Computed values

Crystal	Symmetry	Theory	Cell volume V (hexagonal axes, Z = 3) [Å³]
Al4Ta3C6	R-3m	DFT-PBEsol	432.8